| Formula | Symmetry | Theory | Result |
|---|---|---|---|
| HfY2N3 | P-3m1 | DFT-PBEsol | cell volume V (6 atoms) 78.82 Å³ |
| Cu3Mg2V2O10 | P-3m1 | DFT-r2SCAN | cell volume V (17 atoms) 296.3 Å³; volume per atom 17.43 Å³ |
| NaAlTe2 | I4/mcm | PET-OMat-S+D3(BJ) (machine-learned potential) | cell volume V (Z = 4) 439.7 Å³ |
| Al2PAs | P1 | DFT-PBEsol | cell volume V (16 atoms) 347.2 Å³ |
| CdCON2H4Cl2 | P-1 | r2SCAN+rVV10 | cell volume V 281.2 Å³; number of atoms in the cell 22 |
| InSc2N3 | P-3m1 | PET-OMAD-S (machine-learned potential) | cell volume V 139.3 Å³; number of formula units Z 2 |
| CuNiCo3 | Imm2 | EAM (force field) | cell volume V (Z = 2) 112.3 Å³ |
| Cd2AsSe4F | P21 | r2SCAN+rVV10 | cell volume V (64 atoms) 1610 Å³ |
| LiSb2P3O12 | P2_1/c | r2SCAN+rVV10 | cell volume V 912.2 Å³; number of formula units Z 4 |
| Na2HgSiS2Se2 | Fmm2 | HISS+SOC | cell volume V (Z = 4) 827.5 Å³ |
| PdTl2Br5Cl | I4 | r2SCAN+rVV10 | cell volume V 513.2 Å³; number of formula units Z 2 |
| YRh2 | Fd-3m | DFT-r2SCAN | cell volume V 421.7 Å³; number of atoms in the cell 24; volume per atom 17.57 Å³ |